r2SCAN predicts that VPd2Ni2 (C2/m) has a unit cell volume (Z = 2) of 126.9 Å³.

rev-vdW-DF2 gives MoReTe4 (P-6m2) a unit cell volume of 153.3 Å³ and a number of atoms in the cell of 6.

PBEsol gives Mg2AgAlTe4 (I-42m) a unit cell volume of 504.5 Å³ and a number of atoms in the cell of 16.

PET-OMat-S (machine-learned potential) predicts that La3Ru2Zn4 (C2/m) has a unit cell volume of 400.9 Å³, a number of formula units Z of 2 and a volume per atom of 22.27 Å³.

r2SCAN+rVV10 gives P2-type K2Mg2TeO6 a unit cell volume (22 atoms) of 295.7 Å³ and a volume per atom of 13.44 Å³.

GAM gives YCd2Al2 (I4/mmm) a unit cell volume (10 atoms) of 216.5 Å³.

PBE gives LaAu2Cd (Fm-3m) a unit cell volume of 378.2 Å³ and a number of formula units Z of 4.

r2SCAN predicts that LiSc3Se4 (R-3m) has a unit cell volume (hexagonal axes, 24 atoms) of 491.3 Å³.

r2SCAN+U gives V2O3F (P21) a unit cell volume of 123.8 Å³, a number of atoms in the cell of 12 and a volume per atom of 10.32 Å³.

PBEsol predicts that Hf2SnH (I4/mcm) has a unit cell volume of 263.4 Å³ and a number of formula units Z of 4.

r2SCAN predicts that Ti4Ru3Rh (Pmmm) has a unit cell volume (Z = 1) of 115.8 Å³ and a volume per atom of 14.47 Å³.

r2SCAN predicts that Zr3MoRu2Si3 (Amm2) has a unit cell volume of 289.5 Å³ and a number of atoms in the cell of 18.

r2SCAN gives YPtAl (P2_1/m) a unit cell volume (18 atoms) of 354.2 Å³ and a volume per atom of 19.68 Å³.

PBEsol gives InAsS2Se2 (C2) a unit cell volume of 318.5 Å³, a number of formula units Z of 2 and a volume per atom of 26.55 Å³.

MACE-MPA-0 (machine-learned potential) predicts that CsCl-type DyAl has a unit cell volume of 47.22 Å³, a number of formula units Z of 1 and a volume per atom of 23.61 Å³.

r2SCAN gives Ta2Rh5Pt (Pbam) a unit cell volume (Z = 2) of 233.6 Å³.